Calculated properties

Rb4KBr5 [Immm] by r2SCAN+rVV10 → energy above hull 5 meV/atom, cohesive energy 3.14 eV/atom, density 3.31 g/cm³
Tl$_2$SnCl$_2$F$_2$ [I4/mmm, no. 139] by r2SCAN+rVV10 → energy above hull 92 meV/atom, cohesive energy 3.45 eV/atom, density 6.12 g/cm³, formation energy with spin-orbit coupling -1.592 eV/atom
Cs3Mg2H7 [I4/mmm] by r²SCAN → energy above hull 35 meV/atom, cohesive energy 2.13 eV/atom, density 3.55 g/cm³
Zn$_2$GaTaN$_4$ [Pmn2$_1$, no. 31] by r²SCAN → energy above hull 2 meV/atom, cohesive energy 4.79 eV/atom, density 7.43 g/cm³, formation energy with spin-orbit coupling -0.677 eV/atom
quadruple perovskite TmCu3Fe4O12 by r2SCAN+U (remark: 4f levels left out) → energy above hull 61 meV/atom, density 6.48 g/cm³, net moment without 4f moments 0.00 μB per formula unit
Sr3Ca5Co4Fe4O24 [P1] by r2SCAN+U → energy above hull 64 meV/atom, density 4.94 g/cm³
Er$_2$Ti$_2$O$_5$S$_2$ [I4/mmm, no. 139] by r²SCAN (remark: 4f levels left out) → energy above hull 0.0 meV/atom, density 5.96 g/cm³
CsAlPo2 [C2/c] by r2SCAN+rVV10 → energy above hull 0.0 meV/atom, cohesive energy 3.12 eV/atom, density 5.70 g/cm³, formation energy with spin-orbit coupling -0.667 eV/atom
CdBeSe$_2$ [Pmc2$_1$, no. 26] by r²SCAN → energy above hull 53 meV/atom, cohesive energy 3.28 eV/atom, density 5.18 g/cm³
AgCu$_2$HS$_2$O$_{10}$ [C2/m, no. 12] by r²SCAN → energy above hull 72 meV/atom, cohesive energy 3.94 eV/atom, density 4.30 g/cm³
Sr$_6$La$_2$Al$_5$Ta$_3$O$_{24}$ [R$\bar{3}$m, no. 166] by r²SCAN → energy above hull 9 meV/atom, cohesive energy 6.64 eV/atom, density 6.69 g/cm³, formation energy with spin-orbit coupling -3.423 eV/atom
ordered Hf$_{0.5}$Zr$_{0.5}$Se$_3$ [Pm, no. 6] by r2SCAN+rVV10 → energy above hull 0.0 meV/atom, cohesive energy 4.82 eV/atom, density 6.47 g/cm³, formation energy with spin-orbit coupling -1.205 eV/atom